Task: estimate the DFT (r2SCAN) result for Ho₃ScO₆ (space group R-3, #148).
Answer: vibrational entropy (50 K) 13 J/(mol K), vibrational entropy (100 K) 50 J/(mol K), vibrational entropy (200 K) 133 J/(mol K), vibrational entropy (298 K) 205 J/(mol K), vibrational entropy (600 K) 359 J/(mol K) and vibrational entropy (1000 K) 481 J/(mol K)

Q: What does r2SCAN+rVV10 give for CdInBr3 (space group Pnma)?
A: The vibrational entropy (50 K) is 62.5 J/(mol K), the vibrational entropy (100 K) is 128.0 J/(mol K), the vibrational entropy (200 K) is 208.0 J/(mol K), the vibrational entropy (298 K) is 256.5 J/(mol K), the vibrational entropy (600 K) is 343.0 J/(mol K) and the vibrational entropy (1000 K) is 406.5 J/(mol K).

Task: estimate the DFT (r2SCAN) result for K4Mo2O6S2·3H2O (space group C2/c).
Answer: vibrational entropy (50 K) 76 J/(mol K), vibrational entropy (100 K) 202 J/(mol K), vibrational entropy (200 K) 402 J/(mol K), vibrational entropy (298 K) 550 J/(mol K), vibrational entropy (600 K) 856 J/(mol K) and vibrational entropy (1000 K) 1106 J/(mol K)

Q: What does r2SCAN+rVV10 give for RbAs (space group P2₁2₁2₁, #19)?
A: The vibrational entropy (50 K) is 19.6 J/(mol K), the vibrational entropy (100 K) is 43.6 J/(mol K), the vibrational entropy (200 K) is 74.4 J/(mol K), the vibrational entropy (298 K) is 93.6 J/(mol K), the vibrational entropy (600 K) is 128.0 J/(mol K) and the vibrational entropy (1000 K) is 153.4 J/(mol K).

Q: What does DFT (r2SCAN) give for Li₄Zn(NH₂)₆ (space group C222₁, #20)?
A: The vibrational entropy (50 K) is 18 J/(mol K), the vibrational entropy (100 K) is 62 J/(mol K), the vibrational entropy (200 K) is 172 J/(mol K), the vibrational entropy (298 K) is 278 J/(mol K), the vibrational entropy (600 K) is 529 J/(mol K) and the vibrational entropy (1000 K) is 750 J/(mol K).

Task: estimate the DFT (r2SCAN) result for AgZnPS₄ (space group Pna2₁, #33).
Answer: vibrational entropy (50 K) 29.4 J/(mol K), vibrational entropy (100 K) 75.6 J/(mol K), vibrational entropy (200 K) 153.3 J/(mol K), vibrational entropy (298 K) 210.7 J/(mol K), vibrational entropy (600 K) 324.1 J/(mol K) and vibrational entropy (1000 K) 410.9 J/(mol K)

Task: estimate the DFT (r2SCAN) result for Al₅As₃Se₃ (space group Pmm2, #25).
Answer: vibrational entropy (50 K) 35 J/(mol K), vibrational entropy (100 K) 104 J/(mol K), vibrational entropy (200 K) 227 J/(mol K), vibrational entropy (298 K) 319 J/(mol K), vibrational entropy (600 K) 498 J/(mol K) and vibrational entropy (1000 K) 636 J/(mol K)

Q: What does r2SCAN+rVV10 give for BaV2F12 (space group C2)?
A: The vibrational entropy (50 K) is 50 J/(mol K), the vibrational entropy (100 K) is 130 J/(mol K), the vibrational entropy (200 K) is 273 J/(mol K), the vibrational entropy (298 K) is 382 J/(mol K), the vibrational entropy (600 K) is 612 J/(mol K) and the vibrational entropy (1000 K) is 796 J/(mol K).

Q: What does r2SCAN+rVV10 give for Cs₂ZrSe₃ (space group Cmcm, #63)?
A: The vibrational entropy (50 K) is 68.4 J/(mol K), the vibrational entropy (100 K) is 138.6 J/(mol K), the vibrational entropy (200 K) is 228.6 J/(mol K), the vibrational entropy (298 K) is 285.6 J/(mol K), the vibrational entropy (600 K) is 388.2 J/(mol K) and the vibrational entropy (1000 K) is 464.4 J/(mol K).

Q: What does r2SCAN+rVV10 give for AuInTe₂ (space group I-42m, #121)?
A: The vibrational entropy (50 K) is 48.0 J/(mol K), the vibrational entropy (100 K) is 96.0 J/(mol K), the vibrational entropy (200 K) is 157.6 J/(mol K), the vibrational entropy (298 K) is 196.0 J/(mol K), the vibrational entropy (600 K) is 264.8 J/(mol K) and the vibrational entropy (1000 K) is 315.6 J/(mol K).

Task: estimate the DFT (r2SCAN) result for Nb₂Co₂InSb (space group I-42d, #122).
Answer: vibrational entropy (50 K) 11.4 J/(mol K), vibrational entropy (100 K) 48.6 J/(mol K), vibrational entropy (200 K) 123.0 J/(mol K), vibrational entropy (298 K) 175.8 J/(mol K), vibrational entropy (600 K) 276.6 J/(mol K) and vibrational entropy (1000 K) 351.6 J/(mol K)

Q: What does r2SCAN+rVV10 give for CsErS₂ (space group R-3m, #166)?
A: The vibrational entropy (50 K) is 22.4 J/(mol K), the vibrational entropy (100 K) is 58.0 J/(mol K), the vibrational entropy (200 K) is 112.4 J/(mol K), the vibrational entropy (298 K) is 148.8 J/(mol K), the vibrational entropy (600 K) is 216.4 J/(mol K) and the vibrational entropy (1000 K) is 266.8 J/(mol K).

Q: What does DFT (r2SCAN) give for Cu3SbS4 (space group Pmn21)?
A: The vibrational entropy (50 K) is 32.8 J/(mol K), the vibrational entropy (100 K) is 92.8 J/(mol K), the vibrational entropy (200 K) is 192.8 J/(mol K), the vibrational entropy (298 K) is 263.2 J/(mol K), the vibrational entropy (600 K) is 396.8 J/(mol K) and the vibrational entropy (1000 K) is 497.6 J/(mol K).
As measured, Cu3SbS4 (I-42m) has a standard entropy of 298 J/(mol K) (298 K, EMF).

Q: What does DFT (r2SCAN) give for ordered In₀.₇₅Ga₀.₂₅P (space group P-43m, #215)?
A: The vibrational entropy (50 K) is 7.4 J/(mol K), the vibrational entropy (100 K) is 20.6 J/(mol K), the vibrational entropy (200 K) is 43.6 J/(mol K), the vibrational entropy (298 K) is 60.4 J/(mol K), the vibrational entropy (600 K) is 93.4 J/(mol K) and the vibrational entropy (1000 K) is 118.4 J/(mol K).

Task: estimate the r2SCAN+rVV10 result for CrP₂S₆ (space group R3, #146).
Answer: vibrational entropy (50 K) 18.0 J/(mol K), vibrational entropy (100 K) 65.7 J/(mol K), vibrational entropy (200 K) 157.5 J/(mol K), vibrational entropy (298 K) 229.5 J/(mol K), vibrational entropy (600 K) 372.6 J/(mol K) and vibrational entropy (1000 K) 484.2 J/(mol K)

Q: What does r2SCAN+rVV10 give for PbSbF7 (space group P-1)?
A: The vibrational entropy (50 K) is 33.3 J/(mol K), the vibrational entropy (100 K) is 85.5 J/(mol K), the vibrational entropy (200 K) is 177.3 J/(mol K), the vibrational entropy (298 K) is 246.6 J/(mol K), the vibrational entropy (600 K) is 387.9 J/(mol K) and the vibrational entropy (1000 K) is 498.6 J/(mol K).

Task: estimate the r2SCAN+U result for quadruple perovskite LaMn₃Cr₄O₁₂.
Answer: vibrational entropy (50 K) 12 J/(mol K), vibrational entropy (100 K) 60 J/(mol K), vibrational entropy (200 K) 196 J/(mol K), vibrational entropy (298 K) 324 J/(mol K), vibrational entropy (600 K) 618 J/(mol K) and vibrational entropy (1000 K) 860 J/(mol K)

Q: What does DFT (r2SCAN) give for Ba2La(CO3)3F (space group P21/m)?
A: The vibrational entropy (50 K) is 30 J/(mol K), the vibrational entropy (100 K) is 107 J/(mol K), the vibrational entropy (200 K) is 242 J/(mol K), the vibrational entropy (298 K) is 341 J/(mol K), the vibrational entropy (600 K) is 552 J/(mol K) and the vibrational entropy (1000 K) is 734 J/(mol K).

Task: estimate the DFT (r2SCAN) result for Ti₄TaC₅ (space group I4/m, #87).
Answer: vibrational entropy (50 K) 3 J/(mol K), vibrational entropy (100 K) 22 J/(mol K), vibrational entropy (200 K) 80 J/(mol K), vibrational entropy (298 K) 140 J/(mol K), vibrational entropy (600 K) 281 J/(mol K) and vibrational entropy (1000 K) 401 J/(mol K)

Q: What does DFT (r2SCAN) give for CdAs₂O₆ (space group P-31m, #162)?
A: The vibrational entropy (50 K) is 9.0 J/(mol K), the vibrational entropy (100 K) is 34.2 J/(mol K), the vibrational entropy (200 K) is 91.8 J/(mol K), the vibrational entropy (298 K) is 145.8 J/(mol K), the vibrational entropy (600 K) is 273.6 J/(mol K) and the vibrational entropy (1000 K) is 380.7 J/(mol K).

Q: What does r2SCAN+U give for CuCoPdO₄ (space group Imma, #74)?
A: The vibrational entropy (50 K) is 5.6 J/(mol K), the vibrational entropy (100 K) is 24.5 J/(mol K), the vibrational entropy (200 K) is 71.4 J/(mol K), the vibrational entropy (298 K) is 116.9 J/(mol K), the vibrational entropy (600 K) is 219.1 J/(mol K) and the vibrational entropy (1000 K) is 303.8 J/(mol K).

Q: What does DFT (r2SCAN) give for Tl₂CrO₄ (space group C2/m, #12)?
A: The vibrational entropy (50 K) is 60.9 J/(mol K), the vibrational entropy (100 K) is 117.6 J/(mol K), the vibrational entropy (200 K) is 193.2 J/(mol K), the vibrational entropy (298 K) is 245.7 J/(mol K), the vibrational entropy (600 K) is 352.1 J/(mol K) and the vibrational entropy (1000 K) is 436.8 J/(mol K).
In the lab, Tl2CrO4 (orthorhombic, Pnma) shows a standard entropy of 247 J/(mol K) (298 K).

Q: What does r2SCAN+rVV10 give for cubic Rb₂S?
A: The vibrational entropy (50 K) is 27.6 J/(mol K), the vibrational entropy (100 K) is 64.2 J/(mol K), the vibrational entropy (200 K) is 110.7 J/(mol K), the vibrational entropy (298 K) is 139.5 J/(mol K), the vibrational entropy (600 K) is 191.4 J/(mol K) and the vibrational entropy (1000 K) is 229.2 J/(mol K).
Measurements on it find a standard entropy of 134 J/(mol K) (cubic, 298 K).

Task: estimate the r2SCAN+U result for BaCoTeO₆ (space group C2, #5).
Answer: vibrational entropy (50 K) 16.2 J/(mol K), vibrational entropy (100 K) 49.5 J/(mol K), vibrational entropy (200 K) 117.0 J/(mol K), vibrational entropy (298 K) 175.5 J/(mol K), vibrational entropy (600 K) 307.8 J/(mol K) and vibrational entropy (1000 K) 415.8 J/(mol K)